First-principles data

Er2Nb3Ge4 (No. 62) by r2SCAN => mean Bader charge (Er) 1.49 e, mean Bader charge (Nb) 0.77 e, mean Bader charge (Ge) -1.32 e